CoPtPdMn in Pmmm, orthorhombic by PET-OMat-S (machine-learned potential) (remark: not the ground state) => cell volume (Z = 1) 55.37 Å³
Co3Sn2 in Pnma, orthorhombic by DFT (r2SCAN) => cell volume (Z = 4) 306.2 Å³
Zr3TiS8 in Cmmm by hybrid DFT (HSE06) => cell volume 532.0 Å³, number of atoms in the cell 24, volume per atom 22.17 Å³
AgCuZnSiTe4 in I-4 by hybrid DFT (HSE06) => cell volume (16 atoms) 455.2 Å³
V2CuAl2Ga in I4/mmm, tetragonal by PET-OMat-S (machine-learned potential) => cell volume 335.7 Å³, number of formula units Z 4
HfZrTiNi4As4 in Pm, monoclinic by DFT (r2SCAN) => cell volume (Z = 1) 170.7 Å³
Rb4Cl3F in Pm-3m by DFT-PBEsol => cell volume (8 atoms) 260.8 Å³
Sc2CoNi3Si4 in P-4m2 by DFT (r2SCAN) => cell volume (Z = 1) 135.6 Å³, volume per atom 13.56 Å³
rock-salt aluminum arsenide by MACE-MPA-0 (machine-learned potential) => cell volume 146.8 Å³, number of formula units Z 4
Sr2CuO2Cl in R-3m, rhombohedral by PET-OMAD-S (machine-learned potential) => cell volume (hexagonal axes) 373.4 Å³, number of atoms in the cell 18, volume per atom 20.74 Å³
CsKPbF6 in P3m1 by DFT (r2SCAN) => cell volume 164.0 Å³, number of atoms in the cell 9
KFeI4 in I41/a, tetragonal by r2SCAN+U => cell volume (24 atoms) 1054 Å³, volume per atom 43.93 Å³
W2C in Pbcn by PET-OMat-S (machine-learned potential) => cell volume (Z = 4) 151.9 Å³
ScLa2Ga3 in P4/mmm by vdW-DF3-opt1 => cell volume (6 atoms) 138.6 Å³
SnC (tin carbide) in P63mc, hexagonal by DFT-PBEsol => cell volume 127.4 Å³, number of formula units Z 4, volume per atom 15.92 Å³
LaYTc4Si4 in P4/mmm, tetragonal by DFT (r2SCAN) => cell volume 177.7 Å³, number of formula units Z 1